r²SCAN+U gives BiCrWO6 (space group P42nm) a mean Bader charge on bismuth atoms of 2.07 e, a mean Bader charge on chromium atoms of 1.93 e, a mean Bader charge on tungsten atoms of 3.16 e and a mean Bader charge on oxygen atoms of -1.19 e.
r²SCAN+rVV10 predicts that Cu2MnSiTe4 (space group I-42m) has a mean Bader charge on copper atoms of 0.20 e, a mean Bader charge on manganese atoms of 0.95 e, a mean Bader charge on silicon atoms of 0.80 e and a mean Bader charge on tellurium atoms of -0.54 e.
r2SCAN predicts that GaNiTm (space group Pnma) has a mean Bader charge on thulium atoms of 1.53 e, a mean Bader charge on nickel atoms of -1.00 e and a mean Bader charge on gallium atoms of -0.53 e.
r2SCAN gives Hf2MgTi (space group P4/mmm) a mean Bader charge on magnesium atoms of 1.25 e, a mean Bader charge on hafnium atoms of -0.94 e and a mean Bader charge on titanium atoms of 0.63 e.